According to r2SCAN+SOC, CaPd3Au2 (space group Cmmm) has a cell volume V of 226.5 Å³, a number of formula units Z of 2 and a volume per atom of 18.88 Å³.

At the vdW-DF3-opt2 level, YCd4O(BO3)3 (space group Cm, monoclinic) shows a cell volume (36 atoms) of 429.8 Å³.

According to r2SCAN meta-GGA, LiCrGe2O6 (space group C2/c) has a unit cell volume of 422.0 Å³ and a number of formula units Z of 4.

According to r2SCAN+rVV10, K2PdC2 (space group P-3m1, trigonal) has a unit cell volume (5 atoms) of 116.6 Å³ and a volume per atom of 23.33 Å³.

At the B1WC level, KNaRbIrH6 (space group F-43m, cubic) shows a unit cell volume of 570.4 Å³ and a number of atoms in the cell of 40.

At the HSE06 hybrid DFT level, LaInSi2 (space group P-3m1, trigonal) shows a unit-cell volume (8 atoms) of 188.5 Å³ and a volume per atom of 23.56 Å³.

At the r2SCAN+rVV10 level, HgBeO2 (space group Pna21, orthorhombic) shows a unit cell volume (16 atoms) of 172.5 Å³.

At the r2SCAN+rVV10+SOC level, C49 HfSi2 (space group Cmcm) shows a unit cell volume of 192.4 Å³, a number of atoms in the cell of 12 and a volume per atom of 16.04 Å³.

According to r2SCAN meta-GGA, Hf4NbRh3 (space group Pmmm, orthorhombic) has a cell volume of 141.6 Å³ and a number of atoms in the cell of 8.

According to DFT (PBEsol), TaVPd2 (space group P4mm, tetragonal) has a volume of the conventional unit cell (4 atoms) of 59.96 Å³.

At the r2SCAN meta-GGA level, Sr4Sc4InGa3 (space group I4mm, tetragonal) shows a cell volume of 711.4 Å³ and a number of formula units Z of 2.

At the EAM (force field) level, Ag3Au5 (space group Amm2) shows a unit-cell volume (Z = 2) of 269.6 Å³.